Calculated properties

formula  space group  theory  result
zirconium titanium oxide (Zr2TiO6)  P21/c  r2SCAN  volume of the unit cell (Z = 4) 418.7 Å³; volume per atom 11.63 Å³
K2(NO2)(NO3)  P1  r2SCAN  volume of the unit cell (Z = 1) 149.7 Å³
indium telluride (InTe)  P-6m2  PET-MAD-S 1.6+D3(BJ) (machine-learned potential)  volume of the unit cell (Z = 4) 281.9 Å³
TaMoCo4 intermetallic  F-43m  EAM (force field)  volume of the unit cell (Z = 4) 311.3 Å³; volume per atom 12.97 Å³